Simulation summary

Within r²SCAN+U, Sr2MnO2(BO3) (space group Ima2) is found to have a V/N of 12.0 Å³ per atom.
Within r2SCAN, Sr2C2I (space group C2/c) is found to have a V/N of 26.0 Å³ per atom.